First-principles data

compound & symmetry & case & method & electronic specific heat coefficient C$_{el}$/T [mJ/(mol K²)] \\
\hline
TaNiSi & F-43m & at 15 GPa & PBEsol+DMFT & 5.022 \\
tetragonal Ni-In compound NiIn$_{2}$ & I4/mcm & - & PBEsol+DMFT & 3.195 \\
hexagonal W-Ir-Co compound W$_{2}$Ir$_{3}$Co$_{3}$ & P$\bar{6}$m2 & - & PBEsol+DMFT & 28.024 \\
monoclinic ruthenium selenide RuSe$_{4}$ & C2/m & - & PBEsol+DMFT & 3.035 \\
orthorhombic lanthanum ruthenium germanide La$_{2}$RuGe & Amm2 & - & PBEsol+DMFT & 4.844 \\
orthorhombic scandium nickel germanide Sc$_{2}$Ni$_{2}$Ge & Immm & - & PBEsol+DMFT & 9.290 \\
GdPd2Si2 & I4/mmm & - & PBEsol+DMFT & 4.865 \\
cubic Ru-Al compound RuAl & P2$_{1}$3 & - & PBEsol+DMFT & 4.350 \\
tetragonal magnesium cobalt nickel nitride MgCoNi$_{2}$N & P4/mmm & - & PBEsol+DMFT & 38.580 \\
trigonal Zr-Pd-In compound Zr$_{3}$Pd$_{4}$In$_{2}$ & P$\bar{3}$m1 & 9 GPa & PBEsol+DMFT & 12.060 \\
orthorhombic Pt-Rh-Al compound PtRh$_{3}$Al & Imm2 & - & PBEsol+DMFT & 13.375 \\
tetragonal hafnium palladium antimonide Hf$_{2}$PdSb$_{3}$ & P$\bar{4}$m2 & - & PBEsol+DMFT & 6.618 \\
NiPt5Cu4Ga2 & C2/m & - & PBEsol+DMFT & 11.96 \\
tetragonal Cr-Ir compound Cr$_{5}$Ir & P4/mmm & under biaxial strain of -3% in the (100) plane, other dimensions fixed & PBEsol+DMFT & 23.466 \\
tetragonal Co-Pt compound CoPt$_{4}$ & I4/m & (110) surface, 4.3 Å thick layer & PBEsol+DMFT & 133.35 \\
orthorhombic Ta-Nb-W compound Ta$_{2}$NbW$_{3}$ & Cmmm & - & PBEsol+DMFT & 10.290 \\
orthorhombic Hf-Cr-In compound Hf$_{2}$CrIn & Cmmm & - & PBEsol+DMFT & 7.664 \\
rhombohedral Sc-Pt-Pd-Li compound Sc$_{4}$Pt$_{2}$PdLi & R$\bar{3}$m & - & PBEsol+DMFT & 16.440 \\
tetragonal Ti-Au-Sn compound TiAu$_{2}$Sn & P4/mmm & - & PBEsol+DMFT & 8.876 \\
tetragonal Sc-Ru-Co compound Sc$_{4}$RuCo & P4/mmm & under biaxial strain of +1.5% in the (001) plane, other dimensions fixed & PBEsol+DMFT & 17.502 \\
cubic titanium iron cobalt silicide TiFeCoSi & F$\bar{4}$3m & - & PBEsol+DMFT & 22.044 \\
orthorhombic hafnium zirconium molybdenum silicide HfZr$_{3}$Mo$_{2}$Si$_{4}$ & Amm2 & - & PBEsol+DMFT & 7.60 \\
FeTi2S4 & C2/m & at 2 GPa & PBEsol+DMFT & 12.453 \\
tetragonal tantalum iron silicide Ta$_{2}$FeSi$_{2}$ & P4/mbm & 8 GPa & PBEsol+DMFT & 2.435 \\
LaScRu2O6 & R3 & - & PBEsol+DMFT & 74.83 \\
NbPt3 & I4/mmm & - & PBEsol+DMFT & 5.348 \\
hexagonal As1 Ge2 Ti3 Zr3 & P$\bar{6}$2m & - & PBEsol+DMFT & 8.685 \\
tetragonal Ni-Mg compound Ni$_{3}$Mg & I4/mmm & constrained to the Pd$_{3}$Mg lattice & PBEsol+DMFT & 64.48 \\
monoclinic yttrium chromium carbide Y$_{2}$Cr$_{2}$C$_{3}$ & C2/m & - & PBEsol+DMFT & 13.293 \\
monoclinic chromium cobalt iridium carbide Cr$_{2}$CoIrC & C2/m & - & PBEsol+DMFT & 15.125 \\
Co2Pt3Ni4 & C2/m & - & PBEsol+DMFT & 150.48 \\
tetragonal V-Fe compound V$_{3}$Fe$_{4}$ & I4/mmm & ε$_{biax}$ = -1% in the (001) plane & PBEsol+DMFT & 89.32 \\